DFT results

DFT-r2SCAN predicts that a random alloy of Zn0.375Mg0.625TiO3 (R-3) has a ΔHf of -3.0 eV per atom.
r2SCAN+rVV10 gives an AgAlS2(101)/MgV2O6(001) stack a separation work of 0.77 J m-2, a shortest nearest-neighbor distance across the interface of 1.78 Å and an interface dipole (ID) of 1.18 eV.
DFT-r2SCAN predicts that B2 ScZn (Pm-3m, cubic) has a Drude plasma energy of 4.7 eV, a root-mean-square Fermi velocity of 0.47 ×10⁶ m/s, a logarithmic moment ωln of the Eliashberg function of 16 meV, a coupling-weighted RMS phonon energy of 20 meV, a λ⟨(ħω)²⟩ of 130 meV² and a phonon energy at which the cumulative electron-phonon coupling λ(ω) reaches half its total of 16 meV.
DFT-r2SCAN gives Ag2HgGeTe4 (I-42m, tetragonal) (remark: without LO-TO splitting) a highest phonon wavenumber at q = 0 (without LO–TO splitting) of 218 cm-1.
r2SCAN+rVV10 shifted to the HSE06 gap predicts that C10H15ClN4OSZn (P-1, triclinic) has a calculated excess of the optical onset over the energy gap of 0.07 eV, a direct optical absorption onset E_onset at 10 μm⁻¹ of 2.80 eV, an α_dir(589 nm) of 0.00 per μm and an ideal solar conversion efficiency of a 0.5 micron thick PV cell without phonon-assisted absorption of 6.8 %.
rMGGAC predicts that Mg3HgTe4 (P-43m) (at 8 GPa) has a calculated direct band gap of 2.442 eV.
r2SCAN+U+rVV10 predicts that KFeH4P4O14 (P-1, triclinic) has an elastic stiffness C45 of -13.4 GPa, an elastic stiffness C46 of 8.5 GPa and an elastic stiffness C56 of 7.8 GPa.
DFT-r2SCAN gives ScCuGa (P-62m, hexagonal) a mean atoms-in-molecules (AIM) basin volume for Sc of 11.2 Å^3, a mean atoms-in-molecules (AIM) basin volume for Cu of 18.2 Å^3 and a mean atoms-in-molecules (AIM) basin volume for Ga of 18.8 Å^3.
DFT-r2SCAN predicts that monoclinic ZrMo2O8(110) (C2/c, monoclinic) has a surface energy of 0.6 J m-2.
DFT-r2SCAN gives Y3Ni6Ge2 (Im-3m) an Y-site Vzz of 4.36 ×10²¹ V/m², an Y quadrupolar asymmetry parameter ηQ of 0.00, a Ni-site Vzz of 2.38 ×10²¹ V/m², a Ni quadrupolar asymmetry parameter ηQ of 0.03, a Ni quadrupolar coupling constant CQ (absolute value) of 9.33 MHz and a frequency of the uppermost Ni NQR line of 4.66 MHz.
DFT-r2SCAN predicts that Sr5YIn6 (Immm, orthorhombic) has a lightness in the CIE L*a*b* color space of 81, a redness (a*) of 1, a yellowness (b*) of -1 and a C*ab of 1.
DFT-r2SCAN predicts that Tb(SeO3)Cl (Pnma) has a highest phonon frequency ω_max of 908 cm-1, an ωLO,max at Γ of 908 cm-1, a ⟨ωph⟩ of 303 cm-1, a Debye characteristic temperature from the first moment of the phonon spectrum of 582 K, a max. phononic bandgap width of 100 cm-1 and a zero-point vibrational energy of 56.4 meV/atom.
r2SCAN+rVV10 gives CrHf3S8 (R-3m, rhombohedral) an elastic stiffness C11 of 118 GPa, an elastic stiffness C12 of 30.0 GPa, an elastic stiffness C13 of 20.9 GPa, an elastic stiffness C33 of 36.9 GPa, an elastic stiffness C44 of 3.5 GPa and an elastic stiffness C14 of 0.2 GPa.
r2SCAN+U gives Ca2ScWO6 (C2/m, monoclinic) an antiferromagnetic transition temperature of 24 K, a mean-field critical temperature of 63 K, a θCW of -65 K, a bandwidth of the spin-wave dispersion of 33 meV and a maximum magnon velocity of 23 km s⁻¹.
DFT-HSE06 predicts that InSnICl2 (P1) has a calculated Eg of 2.6 eV.
r2SCAN+rVV10 predicts that TlHoTe2 (R-3m, rhombohedral) (300 K) has a frequency ω at which the normalized cumulative κL of 100 nm grains reaches 50% of 33 cm-1 and a frequency ω at which the normalized cumulative κL of 100 nm grains reaches 90% of 114 cm-1.
DFT-HSE06 gives Mg on Cu's site in Cu2CdGeTe2S2 (C2) a (+/0) defect level above the top of the valence band of 1.04 eV and a donor ionization energy (+/0) of 0.00 eV.
r2SCAN+rVV10 gives BiSbSeBr (R-3m, rhombohedral) a shear modulus of 13 GPa and a Young's modulus (Y) of 33 GPa.
DFT-HSE06 gives rankinite (Ca3Si2O7) a high-frequency dielectric constant of 2.70, a real part of the refractive index of 1.64, a birefringence δ of 0.009, a reflectivity below the band gap of 0.059 and an αel of 13.9 Å³ per formula unit. In the lab, it shows a refractive index of 1.644 (rankinite, at 589 nm, biaxial crystal) and a size of the birefringence of 0.009 (rankinite, single crystal, at 589 nm).
DFT-r2SCAN predicts that TaV2C2 (R-3m, rhombohedral) (remark: without LO-TO splitting) has a highest phonon wavenumber at q = 0 (without LO–TO splitting) of 637 cm-1.
DFT-r2SCAN predicts that Ni2GeTe(0001) (R3m, rhombohedral) (slab: large) has a meta-GGA (r2SCAN) adsorption energy for *F of 0.71 eV.
DFT-r2SCAN gives NaBa2O (Cmme) a bulk modulus B0 of 10 GPa.
r2SCAN+rVV10 with HSE06 band edges predicts that Te on Ga's site in Ga2TeS2 (Cc) (site 4a at 0 0.07 0) has a PL FWHM (300 K, electron capture, initial charge 0) of 0.36 eV.
DFT-r2SCAN predicts that CuZn6Ga (P4/mmm, tetragonal) has a free-carrier plasma energy without interband screening of 9.88 eV, a minimum principal-axis bare plasma energy ħω_p,min of 9.44 eV, a lowest plasmon energy ħω_pl of 12.68 eV, a −ε1/ε2 at 633 nm of 3.9, a solar-weighted absorptance of an optically thick sample of 11 % and a light transmittance τv of a 10 nm layer of 23 %.
r2SCAN+rVV10 shifted to the HSE06 gap predicts that Ga2AlTe3 (C2/m, monoclinic) has a calculated excess of the optical onset over the energy gap of 0.33 eV, a direct optical absorption onset E_onset at 10 μm⁻¹ of 2.77 eV, an α_dir(589 nm) of 1.5 per μm and an ideal solar conversion efficiency of a 0.5 micron thick PV cell without phonon-assisted absorption of 22.6 %.
DFT-r2SCAN gives TiMn4Pt15 (P4/mmm, tetragonal) a Ti-site Vzz of -0.39 ×10²¹ V/m², a Ti quadrupolar asymmetry parameter ηQ of 0.00, a Ti quadrupolar coupling constant CQ (absolute value) of 2.31 MHz and a frequency of the uppermost Ti NQR line of 0.495 MHz.
r2SCAN+rVV10 predicts that a Sn(101)/Yb(111) stack, fit 2 has a separation work of 1.92 J m-2 and a shortest nearest-neighbor distance across the interface of 3.06 Å.
DFT (LDA) gives Fe3GaAl2 (P4/mmm, tetragonal) (biaxial ε∥ = -2.4%, (001) plane) a DOS within ~0.2 eV of EF of 1.392 states/eV per atom and a largest atomic spin magnetic moment of 0.000 Bohr magnetons.
r2SCAN with spin–orbit coupling gives Rb2AgPSe4 (P-1, triclinic) a valence-band spin splitting Δv of 0.00 meV, a spin-splitting coefficient αVB of 0.00 eV Å, a conduction band spin-splitting energy of 0.00 meV and a spin-splitting coefficient α for conduction electrons of 0.00 eV Å.
DFT-r2SCAN predicts that LaPtSn3 (Cmmm) has a La 5d PDOS per atom integrated over occupied states of 2.2, an occupied La 5d band centre relative to EF of -2.32 eV, a La 4f PDOS per atom integrated over occupied states of 0.2, an occupied La 4f band centre relative to EF of -1.73 eV, a Pt 5d PDOS per atom integrated over occupied states of 9.0 and an occupied Pt 5d band centre relative to EF of -3.94 eV.
DFT-r2SCAN gives Au8Si (I4/mmm, tetragonal) a density of states at the Fermi energy including spin-orbit interaction of 0.34 per eV per atom.
r2SCAN+rVV10 gives FrNbTe3 (P63mc, hexagonal) a density of states at the Fermi energy including spin-orbit interaction of 0.20 per eV per atom.